* wurtzite GaN (P6₃mc), germanium replacing gallium next to a hydrogen interstitial: HSE06 (remark: shallow levels aren't counted) highest thermodynamically stable charge state 2 e, min. stable charge state 0 e
* zinc-blende GaP (F4̄3m), silicon replacing gallium next to a hydrogen interstitial: HSE06 (remark: shallow levels aren't counted) highest thermodynamically stable charge state 2 e, min. stable charge state 0 e
* C (Fd-3m), As on C's site next to Be on C's site: HSE06 (remark: shallow levels aren't counted) highest thermodynamically stable charge state 1 e, min. stable charge state -1 e
* sapphire (Al₂O₃), carbon replacing aluminum next to carbon replacing aluminum: HSE06 (remark: shallow levels aren't counted) highest thermodynamically stable charge state 4 e
* 4H-SiC (P63mc), Ge on Si's site next to S on C's site: HSE06 (remark: shallow levels aren't counted) highest thermodynamically stable charge state 2 e, min. stable charge state 0 e
* zinc-blende GaAs (F4̄3m), copper replacing gallium next to a lithium interstitial: HSE06 (remark: shallow levels aren't counted) highest thermodynamically stable charge state 0 e, min. stable charge state -1 e
* 2H-WS2 (P63/mmc), Cl on S's site next to a vacancy of S: HSE06 (remark: shallow levels aren't counted) highest thermodynamically stable charge state 1 e, min. stable charge state -1 e
* cubic Sc₂O₃, nitrogen replacing oxygen next to silicon replacing scandium: HSE06 (remark: N_O–Si_Sc(+6) may not be converged; the host may rearrange around N_O–Si_Sc(+6); shallow levels aren't counted) highest thermodynamically stable charge state 6 e